* BaSrGa2Se5 (space group Pbca): r²SCAN crystal density 4.94 g/cm3, energy above the convex hull of competing phases 34 meV/atom, cohesive energy 3.95 eV per atom